PBEsol with the coupling to phonons predicts that La2ZnBi4 (P-4m2) has a Sommerfeld coefficient of 7.92 mJ/(mol K²).
PBEsol with the coupling to phonons predicts that Zr4CuGe (I422) has a Sommerfeld coefficient of 27.46 mJ/(mol K²).